* Sr4Se3 (R-3m): r2SCAN+rVV10 (remark: metallic, and in good metals electrons carry most of the heat) bulk modulus divided by modulus of rigidity 1.82, longitudinal elastic wave velocity (vl) 3.86 km s⁻¹, sound velocity vT (shear mode) 2.17 km s⁻¹, average acoustic velocity 2.42 km s⁻¹, Debye temperature TD 222 K, glass limit of κ_lat 0.43 W/mK
* CoTiAs (Pnma): r²SCAN (remark: metallic, and in good metals electrons carry most of the heat) bulk modulus divided by modulus of rigidity 1.88, longitudinal elastic wave velocity (vl) 6.62 km s⁻¹, sound velocity vT (shear mode) 3.69 km s⁻¹, average acoustic velocity 4.11 km s⁻¹, Debye temperature TD 517 K, glass limit of κ_lat 1.4 W/mK
* Zr2RhIr (Cmcm): r²SCAN (remark: metallic, and in good metals electrons carry most of the heat) bulk modulus divided by modulus of rigidity 2.95, longitudinal elastic wave velocity (vl) 4.98 km s⁻¹, sound velocity vT (shear mode) 2.41 km s⁻¹, average acoustic velocity 2.70 km s⁻¹, Debye temperature TD 306 K, glass limit of κ_lat 0.79 W/mK
* AgPS2 (R-3): r²SCAN bulk modulus divided by modulus of rigidity 2.59, longitudinal elastic wave velocity (vl) 3.62 km s⁻¹, sound velocity vT (shear mode) 1.83 km s⁻¹, average acoustic velocity 2.05 km s⁻¹, Debye temperature TD 220 K, glass limit of κ_lat 0.53 W/mK
* EuGeS3 (P-1): r2SCAN+rVV10 bulk modulus divided by modulus of rigidity 1.75, longitudinal elastic wave velocity (vl) 3.76 km s⁻¹, sound velocity vT (shear mode) 2.14 km s⁻¹, average acoustic velocity 2.38 km s⁻¹, Debye temperature TD 244 K, glass limit of κ_lat 0.53 W/mK
* PdRh4Zr5 (P4/mmm): r²SCAN (remark: metallic, and in good metals electrons carry most of the heat) bulk modulus divided by modulus of rigidity 6.75, longitudinal elastic wave velocity (vl) 4.73 km s⁻¹, sound velocity vT (shear mode) 1.66 km s⁻¹, average acoustic velocity 1.89 km s⁻¹, Debye temperature TD 215 K, glass limit of κ_lat 0.66 W/mK
* Bi3SnLa8Te4 (R-3m): r2SCAN+rVV10 (remark: metallic, and in good metals electrons carry most of the heat) bulk modulus divided by modulus of rigidity 1.82, longitudinal elastic wave velocity (vl) 3.70 km s⁻¹, sound velocity vT (shear mode) 2.08 km s⁻¹, average acoustic velocity 2.32 km s⁻¹, Debye temperature TD 211 K, glass limit of κ_lat 0.41 W/mK
* BaPd4Si4 (I4/m): r²SCAN (remark: metallic, and in good metals electrons carry most of the heat) bulk modulus divided by modulus of rigidity 2.80, longitudinal elastic wave velocity (vl) 5.00 km s⁻¹, sound velocity vT (shear mode) 2.46 km s⁻¹, average acoustic velocity 2.76 km s⁻¹, Debye temperature TD 312 K, glass limit of κ_lat 0.79 W/mK